Calculated properties

Calculations on ZnAlInTiO$_{6}$ (R3) with mBEEF yield an energy of formation of -2.5 eV/atom.